{"compound": "Ag2SSeSr", "space_group": "I4cm", "method": "r²SCAN+rVV10", "ab-plane effective electron mass [m₀]": 0.25, "electron effective mass along [001] [m₀]": 0.24}
{"compound": "C4H12Cu3N20", "space_group": "P-1", "method": "r²SCAN+rVV10", "electron effective mass me* at 6° to [101] [m₀]": 5.4, "electron effective mass me* at 13° to [110] [m₀]": 9.5}
{"compound": "Ba4La2Nb2O18Ti3", "space_group": "R-3m", "method": "r²SCAN", "ab-plane effective electron mass [m₀]": 1.3}
{"compound": "C30H38S12", "space_group": "P-1", "method": "r²SCAN+rVV10", "electron effective mass me* at 3° to [1−10] [m₀]": 0.94, "effective mass of electrons at an angle of 24° to the crystallographic a axis [m₀]": 30}
{"compound": "C8H5NO5", "space_group": "P2_1/c", "method": "r²SCAN+rVV10", "effective mass of electrons at an angle of 4° to the crystallographic a axis [m₀]": 14, "electron effective mass along b [m₀]": 22}
{"compound": "AlInO3", "space_group": "R-3", "method": "r²SCAN", "ab-plane effective electron mass [m₀]": 0.33, "electron effective mass along [001] [m₀]": 0.28}
{"compound": "Cs2S2SeSi", "space_group": "C2/m", "method": "r²SCAN+rVV10", "electron effective mass me* at 20° to [101] [m₀]": 0.79, "electron effective mass along b [m₀]": 2.2, "electron effective mass me* at 2° to [10−1] [m₀]": 2.5}
{"compound": "C14H15NO6", "space_group": "P-1", "method": "r²SCAN+rVV10", "electron effective mass me* at 7° to [1−10] [m₀]": 14}